PBEsol+D3 gives the cesium potassium lead oxide CsKPb2O3 in C2, no. 5 a conventional cell volume (Z = 4) of 647.6 Å³.

HSE06 predicts that the calcium strontium niobium oxide Ca3SrNb2O9 in P-3m1, no. 164 has a conventional cell volume (15 atoms) of 224.6 Å³.

r²SCAN predicts that the platinum arsenide Pt5As2 in C2/c, no. 15 has a conventional cell volume of 462.6 Å³, a number of atoms in the cell of 28 and a volume per atom of 16.52 Å³.

r2SCAN+rVV10 gives Sb2TeSe2 in R-3m, no. 166 a conventional cell volume (hexagonal axes, 15 atoms) of 434.1 Å³.

r²SCAN gives BiGaO2Te in I4mm, no. 107 a conventional cell volume (10 atoms) of 175.7 Å³.

PBEsol gives Mg5Zn4Al4 intermetallic in I4/m, no. 87 a conventional cell volume of 469.1 Å³, a number of atoms in the cell of 26 and a volume per atom of 18.04 Å³.

HSE06+D3 predicts that ordered WSeI0.5Br0.5 in P-4m2, no. 115 has a conventional cell volume (24 atoms) of 522.7 Å³ and a volume per atom of 21.78 Å³.

vdW-DF3-opt2 gives the scandium gold copper germanide Sc2AuCuGe2 in P3m1, no. 156 a conventional cell volume (6 atoms) of 104.0 Å³.